compound, space group, method, remark, ω_max(Γ) [cm⁻¹]
Ga2Al2N3As, "Cmm2, orthorhombic", DFT (r2SCAN), without LO-TO splitting, 587
Co6SiGe2, "P-62m, hexagonal", DFT (r2SCAN), doubtful; without LO-TO splitting, 378